{"formula": "RuAl on AlGaN2(000-1)", "xc": "r2SCAN", "specific interface energy γ_i [J/m^2]": 2.82}
{"formula": "Ni on SiGe(100)", "xc": "r2SCAN", "specific interface energy γ_i [J/m^2]": -0.876}
{"formula": "V3Ir on BP(110)", "xc": "r2SCAN", "specific interface energy γ_i [J/m^2]": 1.56}
{"formula": "Rh2P on SiGe(110)", "xc": "r2SCAN", "specific interface energy γ_i [J/m^2]": 0.35}